Simulation summary

With HSE, we obtain for fcc copper (+0.5% biaxial strain in the (110) plane) an average DOS within approximately ±0.2 eV of the Fermi level of 0.224 states/eV per atom and a Fermi-surface average of vF of 14.53 10⁵ m/s.
With r²SCAN, we obtain for Sc4RhPdGa2 in R-3m, #166 a nearest-neighbour bond length d(Sc–Rh) of 2.82 Å, a nearest-neighbour bond length d(Sc–Ga) of 2.85 Å and a nearest-neighbour bond length d(Sc–Pd) of 2.87 Å.